TaNb2Ge2 (space group P4/mbm), (100) surface, 10.2 Å film by PBEsol+DMFT => Sommerfeld constant 5.430 mJ/(mol K²)
hcp cobalt (Co), +4.5% shear strain between [1-100] and [0001] by PBEsol+DMFT => Sommerfeld constant 12.79 mJ/(mol K²) [lab value: unstrained Co (P63/mmc): Sommerfeld coefficient = 4.73 mJ/(mol K²) (low-temperature specific heat)]
L12 Rh3V by PBEsol+DMFT => Sommerfeld constant 6.376 mJ/(mol K²)
Sn3NiFe2 (space group Cmmm) by PBEsol+DMFT => Sommerfeld constant 80.16 mJ/(mol K²)
MgSc3Ni2 (space group P4/mmm) by PBEsol+DMFT => Sommerfeld constant 11.952 mJ/(mol K²)
IrFeTa6 (space group Pm-3) by PBEsol+DMFT => Sommerfeld constant 13.000 mJ/(mol K²)
VW3Se4Te4 (space group Pmm2) by PBEsol+DMFT => Sommerfeld constant 8.66 mJ/(mol K²)
Ga2NiHf6 (space group P-62m) by PBEsol+DMFT => Sommerfeld constant 23.166 mJ/(mol K²)
CuAgRh4 (space group Amm2) by PBEsol+DMFT => Sommerfeld constant 31.728 mJ/(mol K²)
GaIr2Ti (space group P4/mmm) by PBEsol+DMFT => Sommerfeld constant 4.840 mJ/(mol K²)
PdNb(110) surface (space group P4/mmm), 7.9 Å film by PBEsol+DMFT => Sommerfeld constant 6.620 mJ/(mol K²)
NbPtS2Se2 (space group Pm), at 4 GPa by PBEsol+DMFT => Sommerfeld constant 6.786 mJ/(mol K²)